Computed values

Within r2SCAN+rVV10 with HSE06 band edges, GaP(100) on top of AlInAs$_{2}$(001) [zincblende (100)] is found to have a ΔE$_{c}$ (GaP relative to AlInAs$_{2}$) of 0.79 eV.